r²SCAN+rVV10 predicts that orthorhombic sodium manganese uranium selenide (NaMnUSe4) (space group Imma) has a hull distance of 73 meV atom⁻¹, a cohesive energy Ec of 4.25 eV per atom, a Fermi-level density of states of 0.40 per eV per atom, a Sommerfeld parameter γ from the bare DOS at EF of 6.58 mJ/(mol K²), a calculated density of 5.85 g/cm3 and a formation energy with SOC of -1.204 eV per atom.
DFT (r2SCAN) predicts that orthorhombic Mg-Ir-Sn compound MgIrSn (space group Pnma) has a hull distance of 0.0 meV atom⁻¹, a cohesive energy Ec of 4.44 eV per atom, a Fermi-level density of states of 0.35 per eV per atom, a Sommerfeld parameter γ from the bare DOS at EF of 2.49 mJ/(mol K²), a calculated density of 8.98 g/cm3 and a formation energy with SOC of -0.394 eV per atom.
DFT (r2SCAN) gives tetragonal zirconium indium carbide (Zr6In2C) (space group P4/mmm) a hull distance of 39 meV atom⁻¹, a cohesive energy Ec of 5.65 eV per atom, a Fermi-level density of states of 0.75 per eV per atom, a Sommerfeld parameter γ from the bare DOS at EF of 15.93 mJ/(mol K²) and a calculated density of 7.07 g/cm3.
DFT (r2SCAN) gives orthorhombic manganese iron cobalt phosphide (Mn2FeCoP2) (space group Pmc2_1) a hull distance of 12 meV atom⁻¹, a cohesive energy Ec of 4.35 eV per atom, a Fermi-level density of states of 0.44 per eV per atom, a Sommerfeld parameter γ from the bare DOS at EF of 6.18 mJ/(mol K²) and a calculated density of 6.79 g/cm3.
DFT (r2SCAN) gives hexagonal Sr-Pd-Ga compound SrPdGa (space group P-6m2) a hull distance of 39 meV atom⁻¹, a cohesive energy Ec of 3.59 eV per atom, a Fermi-level density of states of 0.70 per eV per atom, a Sommerfeld parameter γ from the bare DOS at EF of 4.92 mJ/(mol K²) and a calculated density of 5.93 g/cm3.
DFT (r2SCAN) gives monoclinic Zr8C4N3 (space group C2/m) a hull distance of 21 meV atom⁻¹, a cohesive energy Ec of 7.41 eV per atom, a Fermi-level density of states of 0.24 per eV per atom, a Sommerfeld parameter γ from the bare DOS at EF of 8.5 mJ/(mol K²) and a calculated density of 6.73 g/cm3.
DFT (r2SCAN) gives cubic calcium zinc oxide (Ca3ZnO) (space group Pm-3m) a hull distance of 55 meV atom⁻¹, a cohesive energy Ec of 3.45 eV per atom, a Fermi-level density of states of 0.52 per eV per atom, a Sommerfeld parameter γ from the bare DOS at EF of 6.10 mJ/(mol K²) and a calculated density of 3.02 g/cm3.
DFT (r2SCAN) gives monoclinic calcium hafnium titanium arsenide (Ca2HfTiAs4) (space group P2/m) a hull distance of 8 meV atom⁻¹, a cohesive energy Ec of 4.60 eV per atom, a Fermi-level density of states of 0.16 per eV per atom, a Sommerfeld parameter γ from the bare DOS at EF of 3.04 mJ/(mol K²), a calculated density of 5.72 g/cm3 and a formation energy with SOC of -1.263 eV per atom.
r²SCAN+rVV10 gives monoclinic Y2BC (space group C2/m) a hull distance of 9 meV atom⁻¹, a cohesive energy Ec of 6.21 eV per atom, a Fermi-level density of states of 0.40 per eV per atom, a Sommerfeld parameter γ from the bare DOS at EF of 3.80 mJ/(mol K²) and a calculated density of 4.40 g/cm3.
DFT (r2SCAN) predicts that Sc2VPt9 (space group P4/mmm) has a hull distance of 0.0 meV atom⁻¹, a cohesive energy Ec of 6.24 eV per atom, a Fermi-level density of states of 0.65 per eV per atom, a Sommerfeld parameter γ from the bare DOS at EF of 18.4 mJ/(mol K²), a calculated density of 17.03 g/cm3 and a formation energy with SOC of -0.898 eV per atom.
r²SCAN+rVV10 predicts that monoclinic In-Bi compound InBi4 (space group C2/m) has a hull distance of 105 meV atom⁻¹, a cohesive energy Ec of 2.48 eV per atom, a Fermi-level density of states of 0.51 per eV per atom, a Sommerfeld parameter γ from the bare DOS at EF of 5.95 mJ/(mol K²), a calculated density of 9.39 g/cm3 and a formation energy with SOC of 0.087 eV per atom.
DFT (r2SCAN) predicts that tetragonal Ti-Ir-Ga compound Ti3Ir2Ga (space group P4/mmm) has a hull distance of 40 meV atom⁻¹, a cohesive energy Ec of 5.97 eV per atom, a Fermi-level density of states of 0.62 per eV per atom, a Sommerfeld parameter γ from the bare DOS at EF of 8.76 mJ/(mol K²), a calculated density of 10.76 g/cm3 and a formation energy with SOC of -0.778 eV per atom.